Simulation summary

r²SCAN+U run on Cu2Sc2Ge4O13 [P21/m] (remark: without scattering by spins) finished: κph,a (300 K, r2SCAN+U BTE) = 2.94 W m⁻¹ K⁻¹, r2SCAN+U phonon thermal conductivity in the b direction at 300 K from the Boltzmann transport equation = 3.03 W m⁻¹ K⁻¹, c-axis lattice thermal conductivity at 300 K from the Boltzmann transport equation with r2SCAN+U = 3.83 W m⁻¹ K⁻¹, largest eigenvalue of κ_lat (r2SCAN+U, phonon BTE, T = 300 K) = 3.83 W m⁻¹ K⁻¹, orientation-averaged κph at 300 K with all elements monoisotopic (Boltzmann transport, r2SCAN with a Hubbard U correction) = 3.28 W m⁻¹ K⁻¹
r²SCAN+U+rVV10 run on CdI2-type cobalt(IV) oxide (remark: without scattering by spins) finished: κph,a (300 K, r2SCAN+U BTE) = 235.96 W m⁻¹ K⁻¹, r2SCAN+U phonon thermal conductivity in the b direction at 300 K from the Boltzmann transport equation = 235.96 W m⁻¹ K⁻¹, c-axis lattice thermal conductivity at 300 K from the Boltzmann transport equation with r2SCAN+U = 5.88 W m⁻¹ K⁻¹, orientation-averaged κph at 300 K with all elements monoisotopic (Boltzmann transport, r2SCAN with a Hubbard U correction) = 159.65 W m⁻¹ K⁻¹, largest eigenvalue of κ_lat (r2SCAN+U, phonon BTE, T = 300 K) = 235.96 W m⁻¹ K⁻¹